Computed values

At the r2SCAN meta-GGA level, Bi$_2$La$_2$O$_{12}$Ti$_3$ (space group Fmm2) shows a unit cell volume (Z = 4) of 976.6 Å³ and a volume per atom of 12.85 Å³. At the HSE06 hybrid DFT level, FeNi$_{15}$O$_{32}$Si$_8$ (space group C2/m) shows a unit cell volume of 1046 Å³, a number of formula units Z of 2 and a volume per atom of 9.340 Å³.